GaAlO3 (Pna21)
functional: r2SCAN
ΔE_hull: 27 meV atom⁻¹
energy of cohesion: 5.66 eV per atom
theoretical density: 5.00 g/cc

Bi2MgO4 (C2/m), magnesium-on-bismuth antisite defect, at the chemical potential limit most favorable to the defect
functional: r²SCAN with HSE06 band edges
formation energy in the +1 charge state with the Fermi level at the valence band maximum: 2.06 eV
formation energy in the 0 charge state with the Fermi level at the valence band maximum: 2.14 eV
formation energy in the -1 charge state with the Fermi level at the valence band maximum: 2.89 eV

C10H16N2O8Pd (P1), at 0.5 GPa
functional: GW (G0W0@r²SCAN)
theoretical band gap: 5.5 eV

Ni7PdSi8 (P-1)
functional: r2SCAN
√⟨u_a²⟩ of Si at 298 K: 0.072 Å
u_rms(Si) along b at 298 K: 0.072 Å
r.m.s. amplitude of thermal vibration of Si along the c-axis at T = 298 K: 0.070 Å

Sr5Cu2Zn5 (C2/m)
functional: r2SCAN
electric field gradient V_zz at Cu: 3.58 ×10²¹ V/m²
copper electric field gradient (EFG) asymmetry parameter: 0.12
magnitude of the Cu quadrupole coupling constant: 19.1 MHz
maximum copper nuclear quadrupole resonance (NQR) frequency: 9.55 MHz

Sc3CoPd2 (P4/mmm)
functional: LDA+SOC
average DOS within approximately ±0.2 eV of the Fermi level: 0.693 states/eV per atom
maximum atom-resolved spin moment: 0.001 μ_B

FeZrCl6 (C2/c)
functional: r²SCAN+U+rVV10
remark: has imaginary modes; without LO-TO splitting
top zone-centre optical mode: 358 cm^-1

Ni3GeTe2, freestanding sheet
functional: r²SCAN+D3(BJ)
electron work function: 4.4 eV